Formula	Symmetry	System	Method	Remark	Result
Ir2 Rh1 Y3	P4/mmm, tetragonal	-	r²SCAN	-	average Bader charge of Y 1.67 e; average Bader charge of Rh -1.50 e; average Bader charge of Ir -1.75 e
Al2 Cu1 Ir2 Mg1 Ti2	P-4m2, tetragonal	-	r²SCAN	-	ħω_p 2.58 eV; RMS Fermi velocity 2.69 ×10⁵ m/s; ρλ 21.2 ×10⁻¹⁶ Ω m²; lowest free-carrier plasma energy 2.41 eV; max. plasma freq. 2.90 eV; resistivity–mean free path product along the best axis 16.6 ×10⁻¹⁶ Ω m²
Cs2 Gd6 N2 Te7	C2/m, monoclinic	-	r2SCAN+rVV10	-	formation energy relative to the convex hull 0.0 meV/atom; cohesion energy 4.93 eV atom⁻¹; calculated density 6.26 g/cm3; E_form (SOC) -1.724 eV atom⁻¹
Sn3Sb	P4/mmm	-	r2SCAN+rVV10	-	hyperbolic window width 0.00 eV; average interband ε₂ between 800 and 2500 nm 64
La3 Nb1 S5	C2/m, monoclinic	-	r2SCAN+rVV10	the magnetic order is undecided	net spin moment 0.0 μ_B/atom
zinc-blende GaSb	F-43m, cubic	nearest-neighbor Te_Sb–H_i pair	HSE	the host may rearrange around Te_Sb–H_i(0)	net spin moment at charge 0 0 μ_B
Hf1 K2 Se3 Sn1 Te1	Pm, monoclinic	-	r²SCAN	-	V/N 30 Å³ per atom
SrMgInSn2	I-4m2	-	r²SCAN	-	electronic DOS at the Fermi energy 0.32 per eV per atom